Calculations on the ZnTiNb2O8 (120) surface (P2) with r2SCAN+rVV10 yield a surface energy of 1.3 J/m².

Calculations on the (100) surface of Mn4RuAl5 (P4/m) with r²SCAN yield a surface energy of 2.0 J/m².

Calculations on the stannite-type CuZn2InS4 (102) surface with r2SCAN+rVV10 yield a surface energy of 0.7 J/m².

With r²SCAN, we obtain for a (111)-oriented surface of Hf3O4(CO4) (I-42m) a surface energy of 0.9 J/m².

With r²SCAN, we obtain for the Cu2MnSiS4 (110) surface (Pmn21) (MnS-terminated, with CuS beneath) a surface energy of 0.4 J/m².

With r2SCAN+rVV10, we obtain for the chalcopyrite-type ZnSnSb2 (101) surface (remark: may be polar) a surface energy of 0.7 J/m².

With r2SCAN+rVV10, we obtain for the (121) surface of AgCu2SbSe4 (I-4) a surface energy of 0.5 J/m².

With GGA-PBEsol, we obtain for the (100) surface of ScZr3Os4 (Im-3m) a surface energy of 2.9 J/m².